DFT results

tetragonal ordered UOI₀.₅Br₀.₅ (#99) by r2SCAN+rVV10 => VB1–VB2 splitting in the spin channel of the VBM 0.02 eV
monoclinic CsYFeS₃ (#11) by r2SCAN+rVV10 => VB1–VB2 splitting in the spin channel of the VBM 0.65 eV